Calculated properties

PET-OMAD-S (machine-learned potential) gives CaAgTeF (P4/nmm) a cell volume V of 161.0 Å³ and a number of formula units Z of 2. PBEsol predicts that cubic perovskite lead titanate has a cell volume V of 60.44 Å³ and a number of atoms in the cell of 5. r²SCAN+U predicts that MoP<sub>2</sub>O<sub>7</sub> (C2/c) has a cell volume V of 1006 Å³, a number of formula units Z of 8 and a volume per atom of 12.57 Å³. r²SCAN+SOC predicts that Mo<sub>2</sub>IrCuAl<sub>2</sub> (F222) has a cell volume V (24 atoms) of 356.1 Å³ and a volume per atom of 14.84 Å³. HSE06 predicts that V8CrMo3 (C2/m) has a cell volume V (24 atoms) of 322.8 Å³. HSE06 predicts that Cs2I5Cl (R-3m) has a cell volume V (hexagonal axes, 24 atoms) of 1171 Å³ and a volume per atom of 48.79 Å³. r2SCAN gives Ta<sub>16</sub>SnC<sub>8</sub>As<sub>7</sub> (P-6m2) a cell volume V (32 atoms) of 460.2 Å³. r2SCAN predicts that Lu2B (Fm-3m) has a cell volume V of 241.5 Å³, a number of atoms in the cell of 12 and a volume per atom of 20.12 Å³.